* Sb [Pm-3m]: vdW-DF-cx volume of the conventional unit cell (1 atom) 30.02 Å³
* RuCo₂Si₆ (ruthenium cobalt silicide) [P-3m1, No. 164]: DFT (LDA) volume of the conventional unit cell (Z = 1) 116.6 Å³
* NbRuCoAl intermetallic [P4mm, No. 99]: DFT (PBEsol) volume of the conventional unit cell (Z = 1) 54.39 Å³
* AgBa₂IO₂ [R-3m, No. 166]: optPBE-vdW volume of the conventional unit cell (hexagonal axes) 527.9 Å³, number of atoms in the cell 18
* MgIn₄GaO₈ (magnesium indium gallium oxide) [R3m, No. 160]: MACE-MPA-0 (machine-learned potential) volume of the conventional unit cell (hexagonal axes, 42 atoms) 555.1 Å³, volume per atom 13.22 Å³
* LiGaO₂ (lithium gallate) [Pna2₁, No. 33]: MACE-MPA-0 (machine-learned potential) volume of the conventional unit cell (Z = 4) 180.3 Å³
* Pd₃Cu₆Au intermetallic [P2₁/m, No. 11]: DFT (r2SCAN) volume of the conventional unit cell (Z = 2) 263.4 Å³
* FeCoNi intermetallic [Imm2, No. 44]: DFT (PBEsol) volume of the conventional unit cell 64.03 Å³, number of atoms in the cell 6, volume per atom 10.67 Å³